{"formula": "stannite-type Cu2SiTe4Zn", "xc": "AFQMC on cohesion (against r2SCAN)", "correction by AFQMC to the cohesive energy [eV per atom]": 0.02}